With r²SCAN+rVV10 with HSE06 band edges, we obtain for Pm-3m TmIn3(111) on P-3m1 HfSe2(0001) (remark: this method failed a lab check: a barrier's change between two metals on one substrate; 4f levels left out) an electron barrier height of 0.184 eV and a hole barrier height of 0.814 eV.
With r2SCAN, we obtain for triclinic Mo3WO12 (P1, #1) (under biaxial strain of -1.5% in the (001) plane) a minimum optical phonon frequency ω_min at the Γ point (imaginary modes negative) of 75.44 cm-1, an average ε∞ of 5.554 and a static refractive index n(0) averaged over directions of 2.357.
With r²SCAN+rVV10, we obtain for I41md TaP(001) on P4132 Mo3Al2C(100) a minimum interfacial distance of 2.10 Å.
Calculations on tetragonal YLuV2Se8 (I-4, #82) (under biaxial strain of +0.75% in the (001) plane) with r2SCAN yield a volume of 25 Å³/atom.
Calculations on Ca3As2F4 (Pmm2) with r2SCAN yield a volume of 17 Å³/atom.
With r²SCAN+rVV10 shifted to the HSE06 gap, we obtain for triclinic C15H10O2 (P-1, #2) an E_onset (direct absorption, α = 1/μm) of 3.45 eV, a calculated absorption onset relative to the band gap of 0.04 eV, an E_onset (direct absorption, α = 10/μm) of 3.45 eV, a 589 nm absorption coefficient due to k-conserving transitions of 0.00 per μm and a maximum theoretical PV efficiency for a 0.5-micrometer-thick absorber (direct absorption only) of 1.5 %.
Calculations on R-3m SnSb2Te4(0001) on F-43m BP(110) with r²SCAN+rVV10 yield an interface separation energy of 0.513 J m-2, a minimum interfacial distance of 2.29 Å and an interface dipole potential of -0.742 eV.
Calculations on rhombohedral Mg3Rh4Si (R-3m, #166) with r2SCAN yield an EFG Vzz (Si) of -1.74 ×10²¹ V/m² and a (Vxx − Vyy)/Vzz at the Si site of 0.00.
Calculations on Sb on the Y site (SbY) in monoclinic YSbS3 (P21/m, #11) (defect formation energy minimized over growth conditions) with r²SCAN+rVV10 with HSE06 band edges (remark: further charges may be stable) yield a ΔHf (EF = E_VBM + Eg/2) of 0.16 eV.
Calculations on cubic Zr4O (Pm-3m, #221) with r2SCAN yield a volume of 19 Å³/atom.
With HSE06, we obtain for the (001) face of monoclinic CsMgCl3·6H2O (C2/c, #15) (terminated by a half-occupied layer of CsCl2, with H beneath, from the bulk band edges) a surface ionization energy of 7.8 eV.
Calculations on trigonal Gd2O2Se (gadolinium oxyselenide) (P-3m1, #164) with r2SCAN yield an absolute value of eQV_zz/h at the oxygen nucleus of 1.04 MHz, a highest zero-field quadrupole resonance frequency of the O nuclei of 0.313 MHz, an EFG Vzz (Se) of 5.69 ×10²¹ V/m² and a (Vxx − Vyy)/Vzz at the Se site of 0.01.
Calculations on trigonal MgBeZnSe3 (P3m1, #156) with PBEsol yield a θD^el of 283.4 K.
With r²SCAN + SOC, we obtain for electrons in RuAsP (Pmn21) (remark: The undoped crystal's own electrons and holes change the coefficient by 10 μV/K or more up to 10¹⁹ per cm³ at 600 K and up to 10²⁰ at 900 K, and the second set's often at heavier doping and lower temperature too. Those values hang on the gap, and on giving electrons and holes the same relaxation time. r2SCAN usually makes a gap too narrow. HSE06 gives these bands a gap of 0.95 eV) a S at carrier concentration 1e+18 cm⁻³ and T = 600 K of -215 μV K⁻¹, a S at carrier concentration 1e+19 cm⁻³ and T = 600 K of -406 μV K⁻¹, a S at carrier concentration 1e+20 cm⁻³ and T = 600 K of -232 μV K⁻¹ and a S at carrier concentration 1e+21 cm⁻³ and T = 600 K of -86 μV K⁻¹.
Calculations on tetragonal SrCu2Sb2 (I4/mmm, #139) with r2SCAN yield an interband ε2 at 3 eV of 14 and an interband ε2 at 5 eV of 6.9.
Calculations on tetragonal YPt2Ge2 (P4/nmm, #129) (external pressure of 12 GPa) with r2SCAN yield a minimum optical phonon frequency ω_min at the Γ point (imaginary modes negative) of 59.01 cm-1.
Calculations on Sn(100) on a TaSi2(0001) (C40 type) substrate with r²SCAN+rVV10 yield a work of interfacial separation per unit area of 1.93 J m-2, a min(W_sep, 2γ_metal) of 1.19 J m-2, a Young's contact angle of 0 ° and an interfacial spacing d of 2.53 Å.
With r2SCAN, we obtain for Zr2Ag on 3C-SiC(001) an energy per unit interface area of 1.21 J m-2.
With rVV10, we obtain for monoclinic CH3Cl (P21/c, #14) (external pressure of 4 GPa) (remark: doubtful) a direction-averaged hole mass mh (harmonic mean) of 1.970 m₀.
With r2SCAN, we obtain for orthorhombic Ag2MnGaSe4 (Ama2, #40) a net spin moment of 0.5 μ_B/atom.
Calculations on tetragonal Ca2IrH5 (I4mm, #107) with r2SCAN yield a ΔHf of -0.7 eV atom⁻¹.
With r2SCAN, we obtain for monoclinic TaPd5 (C2/m, #12) (remark: metallic, and in good metals electrons carry most of the heat) a Pugh's ratio B/G of 3.04, a speed of sound (longitudinal) of 4.84 km s⁻¹, a sound velocity vT (shear mode) of 2.31 km s⁻¹, a mean sound velocity vm of 2.60 km s⁻¹, a Debye temperature of 313 K and a minimum phonon thermal conductivity of 0.86 W m⁻¹ K⁻¹.
With r²SCAN+rVV10 with HSE06 band edges, we obtain for GeSe on SnS (remark: this method failed a lab check: barrier for holes) a valence band lineup (SnS measured from GeSe) of -0.109 eV.
With r²SCAN+rVV10, we obtain for rhombohedral Sr5Ca3Te8 (R-3m, #166) (at a temperature of 600 K) a phonon frequency at 50% of cumulative κ_lat (grain size 100 nm) of 55 cm-1 and a phonon frequency at 90% of cumulative κ_lat (grain size 100 nm) of 93 cm-1.